At the r2SCAN meta-GGA level, ScPtAl [P-62m] shows a conventional cell volume (Z = 3) of 157.6 Å³ and a volume per atom of 17.51 Å³.

According to r2SCAN+rVV10, Ba₄Pt [R-3m] has a unit cell volume (hexagonal axes) of 792.8 Å³, a number of atoms in the cell of 15 and a volume per atom of 52.85 Å³.

At the r2SCAN meta-GGA level, CuGa₃As₂Se₂ [P-4m2] shows a unit cell volume (8 atoms) of 178.4 Å³.

At the HSE06 hybrid DFT level, manganese(II) tantalate (MnTa₂O₆) [P4₂/mnm] shows a cell volume (18 atoms) of 212.4 Å³.

At the r2SCAN+rVV10 level, Na2Sn2S3 [I213] shows a cell volume V of 677.6 Å³, a number of formula units Z of 4 and a volume per atom of 24.20 Å³.

At the r2SCAN+rVV10 level, Y₂AuO₂ [I4/mmm] shows a unit cell volume (10 atoms) of 175.6 Å³.

At the DFT (PBEsol) level, CdZnSe₂ [R3m] shows a unit-cell volume (hexagonal axes, 12 atoms) of 301.1 Å³.

At the r2SCAN+rVV10 level, CsFeSe₂ [C2/c] shows a conventional cell volume (64 atoms) of 1978 Å³.

According to r2SCAN meta-GGA, ScZr₅Cu₆ [Immm] has a conventional cell volume of 414.0 Å³, a number of atoms in the cell of 24 and a volume per atom of 17.25 Å³.

According to PET-OMat-S (machine-learned potential), Hf2CN [Imma] has a unit cell volume (Z = 8) of 387.4 Å³.

According to r2SCAN+rVV10, sodium pentafluorotellurate(IV) (NaTeF₅) [Pnma] has a unit-cell volume of 410.8 Å³ and a number of atoms in the cell of 28.

At the rVV10 level, Mo₃SnS₆Se₂ [P3m1] shows a cell volume V (Z = 1) of 243.7 Å³ and a volume per atom of 20.31 Å³.

At the r2SCAN meta-GGA level, Mn₂Ge [P4/nmm] shows a unit-cell volume (Z = 2) of 88.38 Å³.

At the SevenNet-l3i5 (machine-learned potential) level, InAlPSb [R3m] shows a unit cell volume (hexagonal axes) of 342.1 Å³ and a number of formula units Z of 3.

According to DFT (PBEsol), Cu₇PtAu [Imm2] has a unit cell volume of 224.1 Å³ and a number of formula units Z of 2.

At the DFT-LDA level, Na₂LiInBr₂Cl₄ [P1] shows a volume of the conventional unit cell of 244.1 Å³ and a number of formula units Z of 1.

At the r2SCAN+rVV10 level, Cs₂PbZnBr₆ [Pmm2] shows a unit-cell volume (Z = 1) of 358.4 Å³.

At the AM05 level, Sc2AgZn [P4/mmm] shows a cell volume V of 74.92 Å³ and a number of atoms in the cell of 4.

At the DFT (PBEsol) level, BeSnCTe [I212121] shows a cell volume V (Z = 4) of 304.5 Å³ and a volume per atom of 19.03 Å³.

At the GFN1-xTB (tight binding) level, InAl₂As₃ [P3m1] shows a unit cell volume (6 atoms) of 138.8 Å³ and a volume per atom of 23.13 Å³.

At the r2SCAN meta-GGA level, TbCoSi₃ [I4mm] shows a unit cell volume (10 atoms) of 154.9 Å³.

At the SevenNet-0 (machine-learned potential) level, Hf2PdH2 [I4/mmm] shows a unit cell volume of 126.8 Å³ and a number of atoms in the cell of 10.

According to r2SCAN meta-GGA, AuCu3-type PuAl₃ has a unit cell volume (Z = 1) of 77.16 Å³ and a volume per atom of 19.29 Å³.

At the r2SCAN+rVV10 level, LiSi₃As₃ [Cmc2₁] shows a unit cell volume of 621.9 Å³ and a number of atoms in the cell of 28.

According to DFT (PBE), Ru₂CoSn [Fm-3m] has a conventional cell volume (16 atoms) of 237.7 Å³.

At the r2SCAN meta-GGA level, Pd₂Al₂Ge [P-3m1] shows a cell volume of 162.7 Å³ and a number of formula units Z of 2.

At the r2SCAN meta-GGA level, In₅GaAs₆ [P31m] shows a unit cell volume (Z = 1) of 329.4 Å³ and a volume per atom of 27.45 Å³.

At the r2SCAN meta-GGA level, Hf₂TaNb₃W₂Si₄ [Pm] shows a unit cell volume of 194.7 Å³, a number of formula units Z of 1 and a volume per atom of 16.23 Å³.

According to r2SCAN+rVV10, K₂RhTe₂ [Immm] has a unit-cell volume of 317.4 Å³ and a number of atoms in the cell of 10.

According to HSE06 hybrid DFT, Zr₂TeS [Pmc2₁] has a volume of the unit cell of 177.3 Å³ and a number of formula units Z of 2.

According to DFT (PBE), zinc-blende CdTe [F-43m] has a cell volume V (Z = 4) of 289.7 Å³.

At the DFT (PBE) level, Fe₂CrO₆ [I2₁2₁2₁] shows a volume of the unit cell of 1109 Å³, a number of atoms in the cell of 36 and a volume per atom of 30.80 Å³.